DFT results

ordered Hf0.75Ti0.25Se2 (space group #1)
functional: DFT-r2SCAN
calculated energy band gap: 0.6 eV